Sr4MgSi2N6 [Fddd, #70], electrons as charge carriers
functional: r²SCAN with spin–orbit coupling
thermopower at room temperature for a doping level of 1e+18 cm⁻³: -369 μV/K
thermopower at room temperature for a doping level of 1e+19 cm⁻³: -182 μV/K
thermopower at room temperature for a doping level of 1e+20 cm⁻³: -56 μV/K
thermopower at room temperature for a doping level of 1e+21 cm⁻³: -41 μV/K

Ti4Nb4Rh [I4/mmm]
functional: r2SCAN
remark: elastically unstable
volumetric mass density: 7.30 g/cm³

6H-ZnS [P63mc], interstitial Zn, in the growth that favours it most
functional: r²SCAN with HSE06 band edges
remark: further charges may be stable
defect formation energy at the valence band maximum (q = +2): -1.29 eV
defect formation energy at the valence band maximum (q = +1): 0.97 eV
defect formation energy at the valence band maximum (q = 0): 3.36 eV

Ba3Pt4Zn7 [C2/m]
functional: r2SCAN
interband part of Im ε(ω) at a photon energy of 3 eV: 7.7
interband part of Im ε(ω) at a photon energy of 5 eV: 4.4

Ba0.5Pb0.5Zr0.75Hf0.25O3/PbSnO3 heterostructure, pseudomorphic on SrHfO3(001)
functional: a dielectric-dependent hybrid with spin–orbit coupling
remark: this method failed a lab check: barrier for electrons
conduction band offset (PbSnO3 relative to Ba0.5Pb0.5Zr0.75Hf0.25O3): -1.13 eV

V4Fe3Ru2 [P-3m1, #164]
functional: r2SCAN
E_f: -0.1 eV per atom

CdSe [P63mc], electrons
functional: HSE06 with spin–orbit coupling
maximum power factor per unit relaxation time (PF/τ) at room temperature: 1.3 ×10¹⁰ W/(m K² s)
maximum power factor per unit relaxation time (PF/τ) at 600 K: 3.6 ×10¹⁰ W/(m K² s)
maximum power factor per unit relaxation time (PF/τ) at 900 K: 6.6 ×10¹⁰ W/(m K² s)

Pt6AuGa [P4/mmm, #123]
functional: r2SCAN
bulk modulus K: 239 GPa